Computed values

intermetallic Au<sub>2</sub>TaAl (space group P4mm, tetragonal) / DFT (r2SCAN) / mean Bader charge (Au) -0.80 e / mean Bader charge (Ta) 0.36 e / mean Bader charge (Al) 1.24 e